Computed values

Pb$_2$TeSe$_4$S$_2$ (C2) | rVV10 | unit cell volume: 499.2 Å³ | number of atoms in the cell: 18
Y2AlTe (Cmcm) | r2SCAN+rVV10 | unit cell volume (16 atoms): 432.2 Å³ | volume per atom: 27.01 Å³